| crystal | symmetry | theory | result |
|---|---|---|---|
| Ga2InAlSb4 | #156 | DFT (PBEsol) | volume of the conventional unit cell (8 atoms) 242.1 Å³; volume per atom 30.27 Å³ |
| Pt2MnAl | #139 | DFT (r2SCAN) | cell volume (8 atoms) 117.3 Å³ |
| anatase IrO2 | - | r2SCAN+rVV10 | unit cell volume 145.9 Å³; number of atoms in the cell 12 |
| CdGa2SiAs4 | I-42m | vdW-DF-cx | unit cell volume (Z = 2) 384.7 Å³; volume per atom 24.04 Å³ |
| Ru2VO6 | P42/mnm | hybrid DFT (HSE06) | cell volume V 179.7 Å³; number of atoms in the cell 18 |
| SrYGa3O7 | #35 | DFT (r2SCAN) | unit-cell volume 661.0 Å³; number of formula units Z 4 |
| Fe2Si4O11 | P-1 | r2SCAN+U+rVV10 | conventional cell volume (17 atoms) 232.1 Å³ |
| Fe9Si | I41/a | DFT (r2SCAN) | conventional cell volume (40 atoms) 462.4 Å³ |